1. Sc4RuPd2Zn in R-3m: mBEEF unit cell volume (hexagonal axes, Z = 3) 426.2 Å³, volume per atom 17.76 Å³